| crystal | symmetry | method | result |
|---|---|---|---|
| Y2PdGe3 | No. 191 | DFT-r2SCAN | volume of the conventional unit cell 247.6 Å³; number of formula units Z 2 |
| BaSrGdNbO6 | No. 2 | DFT-r2SCAN | conventional cell volume 297.8 Å³; number of atoms in the cell 20 |
| Y8P3NSe3 | No. 166 | DFT-r2SCAN | volume of the conventional unit cell (hexagonal axes) 1066 Å³; number of formula units Z 3 |
| fluorite-type niobium dihydride | - | DFT-PBE | unit-cell volume (Z = 4) 94.96 Å³; volume per atom 7.913 Å³ |
| Nb6GaPt | No. 200 | PET-OMAD-S (machine-learned potential) | cell volume (Z = 1) 134.9 Å³ |
| pyrochlore-type lanthanum zirconate | - | DFT-r2SCAN | volume of the unit cell (88 atoms) 1265 Å³ |
| Rh2Sn | No. 62 | DFT-r2SCAN | volume of the unit cell (12 atoms) 189.1 Å³; volume per atom 15.76 Å³ |
| Cd6S4SeTe | No. 156 | r²SCAN+D4 | volume of the unit cell 325.5 Å³; number of atoms in the cell 12 |
| AgCd2AlSe4 | No. 121 | DFT-PBEsol | unit-cell volume 416.6 Å³; number of formula units Z 2 |
| NiAs-type platinum monobismuthide | - | r²SCAN+rVV10 | conventional cell volume (4 atoms) 90.72 Å³ |
| K2TaNbO6 | Imm2 | PET-OMAD-S (machine-learned potential) | conventional cell volume 254.3 Å³; number of formula units Z 2 |
| La3Ga3Ge | No. 44 | SevenNet-0 (machine-learned potential) | conventional cell volume 369.9 Å³; number of atoms in the cell 14 |
| V2Re | No. 164 | PET-MAD-S 1.6 (machine-learned potential) | conventional cell volume (3 atoms) 41.18 Å³ |
| Sr5Cd | No. 123 | DFT (LDA) | conventional cell volume 239.3 Å³; number of atoms in the cell 6 |
| Ti7Ru3Pt6N3 | No. 221 | DFT-r2SCAN | cell volume V 502.0 Å³; number of formula units Z 2 |
| Ti5Nb | No. 25 | DFT-PBEsol | unit cell volume 100.1 Å³; number of atoms in the cell 6 |
| Ge2N2O | Cmc21 | DFT-PBE | cell volume 285.2 Å³; number of formula units Z 4; volume per atom 14.26 Å³ |
| KC | No. 71 | DFT-r2SCAN | unit cell volume 210.0 Å³; number of formula units Z 4 |
| CsCl-type ScCu | - | SCAN | cell volume V (2 atoms) 33.65 Å³; volume per atom 16.82 Å³ |
| AgAs2O6 | No. 12 | DFT-HSE06 | unit cell volume (18 atoms) 198.0 Å³ |
| wurtzite gallium antimonide | - | DFT-PBEsol | unit cell volume (4 atoms) 114.1 Å³ |
| PuCoSi2 | No. 11 | DFT-r2SCAN | volume of the conventional unit cell (Z = 2) 129.3 Å³; volume per atom 16.16 Å³ |
| VMnC | No. 119 | MACE-MPA-0 (machine-learned potential) | unit cell volume (Z = 4) 125.0 Å³ |
| CdSnGeZnO4 | Pm | MACE-MPA-0 (machine-learned potential) | cell volume V 129.7 Å³; number of formula units Z 1; volume per atom 16.21 Å³ |
| WPd4 | No. 87 | DFT-HSE06 | volume of the unit cell (Z = 2) 146.9 Å³ |
| TiWRh2 | No. 123 | DFT-PBEsol | volume of the conventional unit cell (Z = 1) 57.74 Å³ |
| PdSiSe | No. 29 | DFT-r2SCAN | unit cell volume (12 atoms) 214.4 Å³; volume per atom 17.87 Å³ |
| MgFe4O5 | P-1 | r²SCAN+U | conventional cell volume 100.6 Å³; number of atoms in the cell 10; volume per atom 10.06 Å³ |
| LiGeNO | No. 59 | DFT-PBEsol | cell volume (Z = 2) 69.76 Å³; volume per atom 8.720 Å³ |
| ErYCBr2 | No. 156 | r²SCAN+rVV10 | conventional cell volume (Z = 1) 116.2 Å³; volume per atom 23.25 Å³ |
| Ca6SeSTe4 | C2/m | PET-MAD-S 1.6 (machine-learned potential) | conventional cell volume (Z = 2) 713.6 Å³; volume per atom 29.73 Å³ |
| Hf5TaSiC3 | P3m1 | DFT-r2SCAN | unit cell volume 159.2 Å³; number of formula units Z 1; volume per atom 15.92 Å³ |